First-principles data

compound & space group & theory & remark & result \\
\hline
Cs2AgInBr3Cl3 & Cmmm, no. 65 & GGA-PBEsol & - & cell volume 1237 Å³; number of atoms in the cell 40 \\
LiIr2Ge2 & I4/mmm & GGA-PBEsol & - & volume of the conventional unit cell (10 atoms) 168.9 Å³; volume per atom 16.89 Å³ \\
Sr2CaInN & P4/mmm, no. 123 & MACE-MPA-0 (machine-learned potential) & - & unit cell volume (Z = 1) 142.9 Å³; volume per atom 28.58 Å³ \\
Rb3Li2ZnF9 & P-3m1, no. 164 & r²SCAN & - & cell volume (Z = 1) 212.4 Å³ \\
MgPb2Zn3Te6 & Pmm2, no. 25 & PET-OMat-S (machine-learned potential) & - & unit-cell volume 432.0 Å³; number of formula units Z 1; volume per atom 36.00 Å³ \\
Zr2CdC & P63/mmc, no. 194 & PET-OMat-S (machine-learned potential) & - & cell volume V 148.2 Å³; number of atoms in the cell 8 \\
Li4Ni3SnO8 & C2/m, no. 12 & r2SCAN+U & - & volume of the conventional unit cell 290.9 Å³; number of atoms in the cell 32; volume per atom 9.090 Å³ \\
La2FePdO6 & C2/m, no. 12 & r²SCAN & - & volume of the conventional unit cell 252.0 Å³; number of formula units Z 2 \\
AgSnI3 & P1, no. 1 & SevenNet-l3i5+D3(BJ) (machine-learned potential) & doubtful & volume of the conventional unit cell 175.9 Å³; number of atoms in the cell 5 \\
HfSeTe & P-3m1 & DFT-LDA & - & unit cell volume 151.4 Å³; number of atoms in the cell 6 \\
cubic Pb2ScTaO6 & Fm-3m & GGA-PBEsol & - & volume of the conventional unit cell 529.5 Å³; number of formula units Z 4 \\
Ag2GeS3 & Cmc21, no. 36 & HSE & - & conventional cell volume 544.8 Å³; number of atoms in the cell 24 \\
K2Ni3S4 & Fddd, no. 70 & r²SCAN & - & cell volume V (72 atoms) 1494 Å³ \\
ordered Sn0.375Ge0.375Si0.25 & P3m1, no. 156 & SCAN+rVV10 & - & unit cell volume 208.4 Å³; number of atoms in the cell 8 \\
WPdNi4 & F-43m, no. 216 & PET-OMat-S (machine-learned potential) & - & cell volume V (24 atoms) 289.4 Å³ \\
Fe5NiO8 & R-3m, no. 166 & GGA-PBE & not the ground state & unit cell volume (hexagonal axes, 42 atoms) 451.2 Å³ \\
NaWF7 & R3, no. 146 & r²SCAN & - & conventional cell volume (hexagonal axes) 398.5 Å³; number of formula units Z 3; volume per atom 14.76 Å³ \\
Hf3Zr2N5 & R-3m & MACE-MPA-0 (machine-learned potential) & - & volume of the unit cell (hexagonal axes) 356.8 Å³; number of atoms in the cell 30 \\
NaInO2 & R-3m & HSE06+D3 & - & cell volume V (hexagonal axes) 142.8 Å³; number of formula units Z 3 \\
33R-SiC & - & r²SCAN & - & unit-cell volume (hexagonal axes) 681.4 Å³; number of formula units Z 33 \\
V3Ru4Ni & I4/mmm, no. 139 & SevenNet-l3i5 (machine-learned potential) & - & unit cell volume 213.7 Å³; number of atoms in the cell 16; volume per atom 13.36 Å³ \\
Ta2ZrCN2 & Pm, no. 6 & MACE-MPA-0 (machine-learned potential) & - & unit-cell volume 73.62 Å³; number of formula units Z 1 \\
SrCu5 & F-43m & WC & - & cell volume V 351.7 Å³; number of atoms in the cell 24 \\
Li3H3ICl2Br3 & Cm, no. 8 & DFT-LDA & - & conventional cell volume (24 atoms) 487.1 Å³ \\
NaTaF6 & Fm-3m, no. 225 & PBEsol+D3(BJ)-ATM & - & unit-cell volume (Z = 4) 583.4 Å³ \\
GaAs & P63/mmc, no. 194 & GFN1-xTB (tight binding) & - & volume of the unit cell (4 atoms) 79.23 Å³ \\
ordered Mg0.75Cd0.25O & Pmmm, no. 47 & r²SCAN & - & volume of the unit cell 83.20 Å³; number of atoms in the cell 8; volume per atom 10.40 Å³ \\
CoNiSi & F-43m & GGA-PBE & - & unit-cell volume (Z = 4) 155.2 Å³ \\
Sr7V2O11 & I4/mmm & r2SCAN+U & - & unit cell volume (Z = 2) 580.4 Å³ \\
CdZnSeS & R3m, no. 160 & DFT-LDA & - & cell volume V (hexagonal axes) 274.7 Å³; number of formula units Z 3 \\
ordered InTe0.5Se0.25S0.25 & P3m1, no. 156 & PET-MAD-S 1.6+D3(BJ) (machine-learned potential) & - & conventional cell volume 250.1 Å³; number of atoms in the cell 8; volume per atom 31.26 Å³ \\
Bi6O7Cl3F & Pnma, no. 62 & r²SCAN & - & unit cell volume 1211 Å³; number of atoms in the cell 68; volume per atom 17.81 Å³ \\